HgCdO2 [R-3m, No. 166], Li_{Cd}, chemical potentials set by the host's decomposition products / r2SCAN with HSE06 band edges / formation energy at the VBM for charge state +1 2.76 eV / formation energy at the VBM for charge state 0 2.36 eV / formation energy at the VBM for charge state -1 2.59 eV